Simulation summary

Ce₂KSe₄ in Imma, #74 / r²SCAN+rVV10 / nearest neighbours (Ce–Se): 2.91 Å / nearest neighbours (K–Se): 3.22 Å
Pt₇VGe₂ in I4/mmm, #139 / r²SCAN / calculated band gap with spin-orbit coupling: 0.00 eV
XA-type AlNiFe₂ / r²SCAN + SOC / orbital moments (spins along a, Ni): 0.030 μB
Au3Ga2Bi2 in C2/m / r²SCAN / nearest neighbours (Au–Ga): 2.63 Å / nearest neighbours (Au–Bi): 2.85 Å
AgPt₂Y₂ in P4/mbm, #127 / r²SCAN / resistivity times mean free path along worst axis: 19.8 ×10⁻¹⁶ Ω m²
YAg₂KCl₆ in R3̄, #148, constrained to the KAg₂BiCl₆ lattice / PBEsol (remark: without LO-TO splitting) / highest zone-center phonon frequency: 247 cm⁻¹
a-GeAsSe (atomic ratio Ge:As:Se = 41:25:34) / r²SCAN with HSE06's shift (remark: a learned potential made the glass) / refractive index at 1550 nm: 3.962
Ac2NiMnO6 in C2/m / r²SCAN+U / energy above hull: 0.0 meV/atom / density: 9.07 g/cm³ / formation energy with spin-orbit coupling: -2.839 eV/atom